Q: What does r2SCAN + SOC give for ZnLi₄H₆ (Cc, no. 9)?
A: The valence-band spin-splitting energy is 5 meV and the CB spin splitting is 3 meV.

Q: What does DD-r2SCANH give for YSeI (Pmmn, no. 59) (on the lattice of YSI)?
A: The calculated bandgap energy is 3.71 eV.

Task: estimate the HSE result for paramontroseite VO₂ (Pnma, no. 62) (+2.4% biaxial strain in the (010) plane, other dimensions held).
Answer: magnetic moment 0.33 μB per atom

Task: estimate the r²SCAN result for FeNbP₂ (Pnma, no. 62).
Answer: shear modulus 108 GPa, elastic modulus 264 GPa, Poisson's coefficient ν 0.23, density 6.27 g/cm³, bulk modulus 159 GPa and universal elastic anisotropy (AU) 0.32

Q: What does r²SCAN give for LaPdSi (I41md)?
A: The ρa(300 K) is 73 μΩ cm and the ρ (I ∥ c) at 300 K is 110 μΩ cm.

Task: estimate the r²SCAN result for La4Ni3Si (Pmm2).
Answer: stiffness coefficient c11 81.1 GPa, stiffness coefficient c12 43.7 GPa, stiffness coefficient c13 62.1 GPa, stiffness coefficient c22 96.4 GPa, stiffness coefficient c23 42.7 GPa and stiffness coefficient c33 82.0 GPa

Task: estimate the r²SCAN result for Ir₂CeGe₂ (P4/nmm, no. 129).
Answer: real dielectric function ε1(633 nm) 3.7 and dielectric loss factor ε″ at 633 nm wavelength 20

Task: estimate the r2SCAN+U result for Ni₆O₇ (P3̄m1, no. 164).
Answer: magnetic moment 0.00 μB per atom

Task: estimate the HSE result for C₁₃H₉N₃O₆S₄ (P1̄, no. 2).
Answer: calculated min. direct gap 0.89 eV and calculated Eg (with SOC) 0.88 eV

Q: What does r2SCAN+rVV10 give for InCdNaBr₄ (P2₁/m, no. 11)?
A: The electric field gradient Vzz at In is -3.11 ×10²¹ V/m², the ηQ(In) is 0.85, the magnitude of the In quadrupole coupling constant is 58.1 MHz and the highest nuclear quadrupole resonance frequency of indium is 9.10 MHz.

Task: estimate the r2SCAN + SOC result for Ni4Rh (I4/mmm).
Answer: spin-only saturation magnetization μ₀M_s 0.82 T

Task: estimate the DFT-LDA result for Co₄MoTi₅ (P4/mmm, no. 123) (+1.5% biaxial strain in the (110) plane).
Answer: density of electronic states g(E) within roughly 0.2 eV on either side of the Fermi level 1.073 states/eV per atom

Q: What does r2SCAN+rVV10 give for C₁₀H₁₄CuO₄ (P2₁/c, no. 14)?
A: The saturation magnetisation μ_0M_s is 0.047 T.

Task: estimate the r²SCAN result for MgLa₂Ge₃ (Pnma, no. 62).
Answer: 5d-projected local density of states at the Fermi level per eV per lanthanum atom 0.15, 4f-projected local density of states at the Fermi level per eV per lanthanum atom 0.030, 4s-projected local density of states at the Fermi level per eV per germanium atom 0.004 and 4p-projected local density of states at the Fermi level per eV per germanium atom 0.082

Task: estimate the r²SCAN result for Ag2Nb4O11 (R-3c).
Answer: ab-plane effective electron mass 2.6 m_0 and c-axis electron effective mass 1.2 m_0

Task: estimate the GGA-PBEsol result for H substituting for O (next to 1 Cu) in Sr2CuO3 (Immm) (1 in 15).
Answer: substitution energy E_sub 3.39 eV